[WC] BaSr2Lu2O6 in I4/mmm: calculated band gap E_g = 2.3 eV
[GW (G0W0 from r2SCAN)] Pb4SnSTe4 in R-3m, No. 166, biaxial ε_∥ = +2%, (10-10) plane: calculated band gap E_g = 0.4 eV
[DD-RSH-CAM with spin-orbit coupling] defect chalcopyrite zinc gallium telluride: calculated band gap E_g = 1.7 eV; vs observed: band gap 1.35 eV (defect chalcopyrite, 298 K, structure assignment uncertain)
[HSE06] CsAlSb4 in Pnma, No. 62: calculated band gap E_g = 0.9 eV
[evGW0] LaZnPO in P4/nmm, No. 129: calculated band gap E_g = 1.9 eV; vs observed: band gap 1.5 eV (approximate)
[r2SCAN+rVV10] Mg2GeBi in R3m, No. 160: calculated band gap E_g = 0.0 eV
[r²SCAN] PdPt15Cu4 in P4/mmm: calculated band gap E_g = 0.0 eV
[HSE06] LaRh4Sn3Sb9 in R3, No. 146: calculated band gap E_g = 0.0 eV